First-principles data

## monoclinic Rb₆AuBr₃Cl₂ (C2/m)
r2SCAN+rVV10 results
mean atoms-in-molecules (AIM) charge on Rb: 0.83 e
mean atoms-in-molecules (AIM) charge on Au: -0.78 e
mean atoms-in-molecules (AIM) charge on Br: -0.83 e
mean atoms-in-molecules (AIM) charge on Cl: -0.86 e

## orthorhombic Zr₃AgC (Cmcm)
DFT-r2SCAN results
mean atoms-in-molecules (AIM) charge on Zr: 1.35 e
mean atoms-in-molecules (AIM) charge on Ag: -1.75 e
mean atoms-in-molecules (AIM) charge on C: -2.31 e

## Sr4AsS2Cl (I4/mmm)
r2SCAN+rVV10 results
mean atoms-in-molecules (AIM) charge on Sr: 1.49 e
mean atoms-in-molecules (AIM) charge on As: -1.99 e
mean atoms-in-molecules (AIM) charge on S: -1.55 e
mean atoms-in-molecules (AIM) charge on Cl: -0.89 e

## Sr3Sn4 (Cmcm)
DFT-r2SCAN results
mean atoms-in-molecules (AIM) charge on Sr: 1.35 e
mean atoms-in-molecules (AIM) charge on Sn: -1.01 e